{"formula": "CdSb2", "sg": "P-3m1, trigonal", "xc": "PBEsol", "softest optical mode frequency at q = 0 (negative if unstable) [cm-1]": 92.80, "ab-plane electron-phonon resistivity at 300 K [uOhm cm]": 20.67, "ρ_ph(300 K) along c [uOhm cm]": 21.14, "EPC constant λ": 0.822, "electron mean free path at 300 K [nm]": 6.564}
{"formula": "C14H16MgN2O12", "sg": "P-1, triclinic", "xc": "r2SCAN+rVV10", "nearest-neighbour bond length d(H–O) [angstrom]": 0.97, "nearest-neighbour bond length d(H–C) [angstrom]": 1.08, "nearest-neighbour bond length d(N–O) [angstrom]": 1.22, "nearest-neighbour bond length d(C–O) [angstrom]": 1.25, "C–C nearest-neighbor distance [angstrom]": 1.38, "nearest-neighbour bond length d(Mg–O) [angstrom]": 2.05}
{"formula": "hexagonal Laves phase MgCo2", "xc": "r2SCAN", "electronic DOS at the Fermi energy [per eV per atom]": 0.78}
{"formula": "Bi2Cu2InO4S2", "sg": "I4/mmm", "xc": "r2SCAN+rVV10", "V_zz at the O nucleus [×10²¹ V/m²]": -3.77, "(V_xx − V_yy)/V_zz at the O site": 0.70, "absolute value of eQV_zz/h at the oxygen nucleus [MHz]": 2.33, "maximum oxygen nuclear quadrupole resonance (NQR) frequency [MHz]": 0.648, "V_zz at the S nucleus [×10²¹ V/m²]": -3.85, "(V_xx − V_yy)/V_zz at the S site": 0.00}